First-principles data

At the r2SCAN+rVV10 level, Sn5SiC2 (R3m) shows a cell volume V (hexagonal axes) of 536.5 Å³ and a number of atoms in the cell of 24.
According to r2SCAN+D3(BJ), AlInSe4 (C2/m) has a unit-cell volume of 582.6 Å³ and a number of atoms in the cell of 24.